DFT results

When La2RuPd3Ge4 in P-4m2, no. 115 is calculated with r2SCAN, the spectral width of the hyperbolic regime is 0.00 eV and the interband ε2 averaged over 800–2500 nm is 34.
When YSc2Pd4In in R-3m, no. 166 is calculated with r2SCAN, the spectral width of the hyperbolic regime is 0.00 eV and the interband ε2 averaged over 800–2500 nm is 33.
We ran r²SCAN+rVV10 on La6Co2Pt in P-31m, no. 162 and found that its spectral width of the hyperbolic regime is 0.00 eV and its interband ε2 averaged over 800–2500 nm is 39.
We ran r2SCAN on Nb3Mo2Rh in P4/mmm, no. 123 and found that its spectral width of the hyperbolic regime is 0.00 eV and its interband ε2 averaged over 800–2500 nm is 63.
When La2Zn5In3 in Ibam, no. 72 is calculated with r2SCAN, the spectral width of the hyperbolic regime is 0.00 eV and the interband ε2 averaged over 800–2500 nm is 27.
When Y2Ni12P7 in P-6, no. 174 is calculated with r2SCAN, the spectral width of the hyperbolic regime is 0.00 eV and the interband ε2 averaged over 800–2500 nm is 41.
When NbNi6Ga in P-6m2, no. 187 is calculated with r2SCAN, the spectral width of the hyperbolic regime is 0.00 eV and the interband ε2 averaged over 800–2500 nm is 55.
We ran r2SCAN on Y3Ru2Zn3 in Cmcm, no. 63 and found that its spectral width of the hyperbolic regime is 0.00 eV and its interband ε2 averaged over 800–2500 nm is 38.
When Pd3Zn3Al2 in P-62m is calculated with r2SCAN, the spectral width of the hyperbolic regime is 0.00 eV and the interband ε2 averaged over 800–2500 nm is 29.
When Mg6IrZn12 in R-3 is calculated with r2SCAN, the spectral width of the hyperbolic regime is 0.00 eV and the interband ε2 averaged over 800–2500 nm is 66.
We ran r2SCAN on ordered Ba0.2Ca0.8Mg in P4/mmm, no. 123 and found that its spectral width of the hyperbolic regime is 0.00 eV and its interband ε2 averaged over 800–2500 nm is 17.
When Sr2Pt4Zn5 in Fmmm, no. 69 is calculated with r2SCAN, the spectral width of the hyperbolic regime is 0.00 eV and the interband ε2 averaged over 800–2500 nm is 36.
We ran r2SCAN on Ag2SbTe in Amm2, no. 38 and found that its spectral width of the hyperbolic regime is 0.00 eV and its interband ε2 averaged over 800–2500 nm is 26.
When YRh4B in P6/mmm, no. 191 is calculated with r2SCAN, the spectral width of the hyperbolic regime is 0.00 eV and the interband ε2 averaged over 800–2500 nm is 43.
When Y6FeAl2 in P-62m is calculated with r2SCAN, the spectral width of the hyperbolic regime is 0.00 eV and the interband ε2 averaged over 800–2500 nm is 33.
When CuAgSn4 in C2/c, no. 15 is calculated with r2SCAN, the spectral width of the hyperbolic regime is 0.00 eV and the interband ε2 averaged over 800–2500 nm is 77.
We ran r2SCAN on Sc2RuAu in P4/mmm, no. 123 and found that its spectral width of the hyperbolic regime is 0.00 eV and its interband ε2 averaged over 800–2500 nm is 27.
We ran r2SCAN on Sc3Pd2 in P4/mbm and found that its spectral width of the hyperbolic regime is 0.00 eV and its interband ε2 averaged over 800–2500 nm is 46.
We ran r2SCAN on Ni4BP in C2/c, no. 15 and found that its spectral width of the hyperbolic regime is 0.00 eV and its interband ε2 averaged over 800–2500 nm is 31.
We ran r2SCAN on Nb4WRh in P2/m, no. 10 and found that its spectral width of the hyperbolic regime is 0.00 eV and its interband ε2 averaged over 800–2500 nm is 72.
When Ac2Rh in R-3m is calculated with r²SCAN+rVV10, the spectral width of the hyperbolic regime is 0.00 eV and the interband ε2 averaged over 800–2500 nm is 23.
When MgRuAl in I4mm, no. 107 is calculated with r2SCAN, the spectral width of the hyperbolic regime is 0.00 eV and the interband ε2 averaged over 800–2500 nm is 13.
When LaAu5Ge2 in Immm, no. 71 is calculated with r2SCAN, the spectral width of the hyperbolic regime is 0.00 eV and the interband ε2 averaged over 800–2500 nm is 30.
We ran r2SCAN on La5Au4Zn in P4/mmm, no. 123 and found that its spectral width of the hyperbolic regime is 0.00 eV and its interband ε2 averaged over 800–2500 nm is 29.
When CaFe3Si2 in P6/mmm, no. 191 is calculated with r2SCAN, the spectral width of the hyperbolic regime is 0.00 eV and the interband ε2 averaged over 800–2500 nm is 40.